Calculated properties

compound & symmetry & system & method & remark & result \\
\hline
diamond cubic Si & Fd-3m & interstitial C next to interstitial O & r²SCAN & - & E$_{bind}$ (> 0 is attractive) for ($\mathrm{C_{i}}$–$\mathrm{O_{i}}$)$^{•}$ from $\mathrm{C_{i}}^{•}$ + $\mathrm{O_{i}}^{×}$ 1.56 eV; E$_{bind}$ (> 0 is attractive) for ($\mathrm{C_{i}}$–$\mathrm{O_{i}}$)$^{×}$ from $\mathrm{C_{i}}^{×}$ + $\mathrm{O_{i}}^{×}$ 1.51 eV \\
monoclinic HfO2 & P21/c & vacancy of Hf next to interstitial H & HSE06 & v_Hf(-4) may not be converged & E$_{bind}$ (> 0 is attractive) for ($\mathrm{V_{Hf}}$–$\mathrm{H_{i}}$)′′′ from $\mathrm{V_{Hf}}$′′′′ + $\mathrm{H_{i}}^{•}$ 2.64 eV \\
ordered Hf$_{0.5}$Zr$_{0.5}$O$_2$ & Pc, no. 7 & aluminum-fluorine pair (AlZr–FO), ordered arrangement of the alloy atoms & HSE06 & the host may rearrange around Al_Zr(+1) & E$_{bind}$ (> 0 is attractive) for Fermi level at the host's own trapped hole's level 0.02 eV \\
monoclinic ZrO$_2$ & - & germanium-silicon pair (GeZr–SiZr) & r²SCAN & a level of Ge_Zr–Si_Zr may be missing & E$_{bind}$ (> 0 is attractive) for ($\mathrm{Ge_{Zr}}$–$\mathrm{Si_{Zr}}$)$^{•}$ from $\mathrm{Ge_{Zr}}^{×}$ + $\mathrm{Si_{Zr}}^{•}$ 0.58 eV; E$_{bind}$ (> 0 is attractive) for ($\mathrm{Ge_{Zr}}$–$\mathrm{Si_{Zr}}$)$^{×}$ from $\mathrm{Ge_{Zr}}^{×}$ + $\mathrm{Si_{Zr}}^{×}$ 0.49 eV; E$_{bind}$ (> 0 is attractive) for ($\mathrm{Ge_{Zr}}$–$\mathrm{Si_{Zr}}$)′′ from $\mathrm{Ge_{Zr}}$′′ + $\mathrm{Si_{Zr}}^{×}$ 0.58 eV \\